1. PtNi$_3$N (space group #221): HISS unit cell volume (5 atoms) 53.68 Å³, volume per atom 10.74 Å³
2. Pd2Ge (space group Pnma): GGA-PBE volume of the unit cell (12 atoms) 187.0 Å³
3. ZnMgLi$_4$O$_4$ (space group #121): r²SCAN unit cell volume 188.8 Å³, number of atoms in the cell 20
4. Hg3Be2S5 (space group R3m): GGA-PBEsol cell volume (hexagonal axes) 617.2 Å³, number of atoms in the cell 30
5. Ca2MgZnN (space group P4/mmm): GGA-PBEsol unit-cell volume 99.82 Å³, number of atoms in the cell 5, volume per atom 19.96 Å³
6. silver orthovanadate (space group #121): r²SCAN volume of the conventional unit cell 242.6 Å³, number of formula units Z 2
7. beta-stannous selenide (space group #63): rev-vdW-DF2 volume of the conventional unit cell 214.2 Å³, number of formula units Z 4
8. PtMg$_2$Si (space group #225): r²SCAN unit cell volume (16 atoms) 260.0 Å³
9. gamma-tritin tetranitride: revPBE cell volume V 768.4 Å³, number of atoms in the cell 56, volume per atom 13.72 Å³
10. TiNaRbBr$_6$ (space group #149): r2SCAN+rVV10 cell volume V 311.6 Å³, number of formula units Z 1
11. ScRhCuAl (space group F-43m): GGA-PBEsol unit cell volume 234.2 Å³, number of atoms in the cell 16
12. Co3AgC (space group Pm-3m): HSE (remark: doubtful) unit-cell volume (5 atoms) 58.81 Å³